First-principles data

crystal & symmetry & system & functional & K_0 [GPa] & experiment \\
\hline
half-Heusler MgPtSb & - & - & DFT (PBEsol) & 102 & - \\
SrAg2Ta2O7 & I4/mmm & - & r²SCAN+rVV10 & 167 & - \\
SrRh2 & Fd-3m & - & DFT (PBEsol) & 125 & - \\
Pd2Cu3Zn2 & R-3m & - & r2SCAN meta-GGA & 152 & - \\
KGdO2 & R-3m & - & DFT (PBE) & 76 & - \\
Zr3TiO8 & Pc & - & r2SCAN meta-GGA & 197 & - \\
B2 CoAl & - & at p = 6 GPa & PET-OMAD-S (machine-learned potential) & 206 & CoAl (CsCl type, Pm-3m) at ambient pressure: bulk modulus 162 GPa \\
Ni2BeGaGe & P3m1 & - & r2SCAN meta-GGA & 153 & - \\
AuGa2 & Fm-3m & at the lattice parameters of PtGa2 & WC & 124 & - \\
NaRhPtZn3 & P6/mmm & - & r2SCAN meta-GGA & 93 & - \\
Y2TaNbO8 & P2 & - & MACE-MPA-0 (machine-learned potential) & 138 & - \\
AuAg2In & P-6m2 & - & r2SCAN meta-GGA & 90 & - \\
wurtzite InSb & P63mc & - & DFT (PBEsol) & 43 & InSb (zincblende, F-43m): bulk modulus 47.4 GPa \\
Heusler YAu2In & Fm-3m & - & PET-OMAD-S (machine-learned potential) & 100 & - \\
zinc blende ZnTe & - & at p = 3 GPa & DFT (PBEsol) & 65 & ZnTe (F-43m) at ambient pressure: bulk modulus 50.9 GPa \\
Ti2VC2N & I4mm & - & r2SCAN meta-GGA & 290 & - \\